Computed values

Task: estimate the r2SCAN+rVV10 result for C13H15F5OZn [P-1].
Answer: hole mass along the a-axis 24 m0

Q: What does r2SCAN give for V4Rh5As5 [I-4]?
A: The basal-plane hole effective mass is 3.2 m0 and the m_h* (∥ c) is 1.1 m0.

Q: What does r2SCAN give for CaCu₂(P₂O₇)₂ [P1̄, no. 2]?
A: The effective mass of holes at 3° to the a-axis is 3.7 m0 and the hole effective mass at 3° from the b axis is 16 m0.

Q: What does r2SCAN+rVV10 give for CaSe₂ [C2/c, no. 15]?
A: The effective mass of holes at 4° to the a-axis is 0.64 m0, the effective hole mass parallel to b is 1.1 m0 and the effective mass of holes at 4° to the ab-plane normal is 1.5 m0.

Task: estimate the r2SCAN result for BiScIn₂O₆ [R3, no. 146].
Answer: basal-plane hole effective mass 3.5 m0 and m_h* (∥ c) 5.8 m0

Task: estimate the r2SCAN result for Ca2AuO2Cl [R-3m].
Answer: basal-plane hole effective mass 8.1 m0

Task: estimate the r2SCAN+rVV10 result for TlErSnCl₆ [P312, no. 149].
Answer: basal-plane hole effective mass 3.9 m0 and m_h* (∥ c) 4.4 m0

Q: What does r2SCAN+U give for V₄O₃F₉ [P1, no. 1]?
A: The hole mass along the a-axis is 1.8 m0.

Q: What does r2SCAN give for Er(SO₄)(OH) [P2₁/c, no. 14]?
A: The effective mass of holes at 7° to the a-axis is 5.8 m0, the effective hole mass parallel to b is 6.7 m0 and the effective mass of holes at 7° to the ab-plane normal is 14 m0.

Task: estimate the r2SCAN result for Cu₂CdGeSeS₃ [Cm, no. 8].
Answer: effective hole mass parallel to b 0.77 m0, hole effective mass m_h* at 18° from the (100) normal 0.80 m0 and m* of holes at 18° from the c-axis 1.3 m0

Q: What does r2SCAN give for CuAuS₄ [P2/c, no. 13]?
A: The hole effective mass m_h* at 15° from the (100) normal is 0.37 m0, the m* of holes at 15° from the c-axis is 0.65 m0 and the effective hole mass parallel to b is 0.84 m0.

Q: What does r2SCAN+rVV10 give for C₁₄H₁₃N₃O₈ [P1̄, no. 2]?
A: The effective mass of holes in a direction inclined at 27° to [110] is 3.0 m0, the effective mass of holes in a direction inclined at 5° to [11̄1̄] is 5.0 m0 and the effective mass of holes in a direction inclined at 27° to [11̄1] is 14 m0.

Task: estimate the r2SCAN+rVV10 result for Rb₂Er₂TeS₆ [C2/m, no. 12].
Answer: effective hole mass parallel to b 0.99 m0, hole mass along the a-axis 1.1 m0 and hole effective mass m_h* normal to the (001) plane 14 m0

Task: estimate the r2SCAN result for Cu₅Zn₄Te₃O₁₈ [C2/c, no. 15].
Answer: effective hole mass parallel to b 8.9 m0, effective mass of holes at 3° to the a-axis 9.0 m0 and effective mass of holes at 3° to the ab-plane normal 20 m0

Q: What does r2SCAN give for Sr₃Al₂TiO₈ [P3̄m1, no. 164]?
A: The basal-plane hole effective mass is 3.6 m0 and the m_h* (∥ c) is 13 m0.

Q: What does r2SCAN+rVV10 give for C₁₄H₂₀CaO₂ [Fdd2, no. 43]?
A: The hole mass along the a-axis is 30 m0.

Task: estimate the r2SCAN result for NaPbYF₆ [P4₂nm, no. 102].
Answer: basal-plane hole effective mass 2.2 m0

Q: What does r2SCAN+rVV10 give for K₂PbUS₄ [P2/m, no. 10]?
A: The effective hole mass parallel to b is 0.88 m0.

Task: estimate the r2SCAN result for Ba₂MoN₃ [P1̄, no. 2].
Answer: effective mass of holes at 19° to the ab-plane normal 3.0 m0, effective mass of holes at 6° to the a-axis 6.1 m0 and effective mass of holes in a direction inclined at 26° to [11̄1̄] 7.6 m0

Q: What does r2SCAN give for EuTiSbO₆ [P312, no. 149]?
A: The basal-plane hole effective mass is 5.9 m0 and the m_h* (∥ c) is 3.8 m0.

Q: What does r2SCAN+U+rVV10 give for KLi2MnBr6 [P-1]?
A: The m_h* (20° from b*) is 3.0 m0 and the effective mass of holes at 17° to the a-axis is 14 m0.

Task: estimate the r2SCAN result for Li₆Br₅Cl [C2/m, no. 12].
Answer: hole effective mass m_h* at 12° from the (100) normal 1.1 m0, effective hole mass parallel to b 2.1 m0 and m* of holes at 12° from the c-axis 2.4 m0

Task: estimate the r2SCAN result for BaZnF₆ [R3̄m, no. 166].
Answer: basal-plane hole effective mass 2.6 m0

Q: What does r2SCAN give for KCd₂P₃O₁₀ [P2₁/m, no. 11]?
A: The effective hole mass parallel to b is 4.8 m0 and the effective mass of holes at 7° to the ab-plane normal is 8.7 m0.

Task: estimate the r2SCAN+rVV10 result for CdC₄O₄·2H₂O [P2₁/c, no. 14].
Answer: effective mass of holes at 5° to the a-axis 1.7 m0, effective hole mass parallel to b 2.5 m0 and effective mass of holes at 5° to the ab-plane normal 14 m0

Task: estimate the r2SCAN result for CsTl2F7 [Cmmm].
Answer: hole mass along the a-axis 4.2 m0, effective hole mass parallel to b 7.6 m0 and m_h* (∥ c) 10 m0

Q: What does r2SCAN give for Na₃Mn₂InS₆ [P1̄, no. 2]?
A: The hole effective mass m_h* at 25° from the (100) normal is 1.3 m0, the effective mass of holes in a direction inclined at 15° to [011̄] is 3.4 m0 and the effective mass of holes in a direction inclined at 13° to [110] is 8.0 m0.

Q: What does r2SCAN give for monoclinic Ga2S3 [Cc]?
A: The m* of holes at 10° from the c-axis is 0.61 m0, the hole effective mass m_h* at 10° from the (100) normal is 3.4 m0 and the effective hole mass parallel to b is 8.0 m0.

Q: What does r2SCAN+rVV10 give for CuCd₃Cl₈ [C2/m, no. 12]?
A: The effective hole mass parallel to b is 2.0 m0 and the m_h* (∥ c) is 2.2 m0.

Q: What does r2SCAN give for penkvilksite-1M (Na₂TiSi₄O₁₁·2H₂O)?
A: The m* of holes at 8° from the c-axis is 6.2 m0, the effective hole mass parallel to b is 27 m0 and the hole effective mass m_h* at 8° from the (100) normal is 30 m0.

Task: estimate the r2SCAN+rVV10 result for Na₃Mn₂PaTe₆ [C2/m, no. 12].
Answer: effective hole mass parallel to b 0.78 m0, effective mass of holes in a direction inclined at 10° to [101] 0.88 m0 and effective mass of holes in a direction inclined at 14° to [101̄] 6.3 m0

Task: estimate the r2SCAN+rVV10 result for LiAg₂IBr₆ [P1, no. 1].
Answer: effective mass of holes in a direction inclined at 4° to [11̄1] 0.58 m0, effective mass of holes in a direction inclined at 6° to [110] 2.2 m0 and effective mass of holes in a direction inclined at 13° to [11̄1̄] 9.8 m0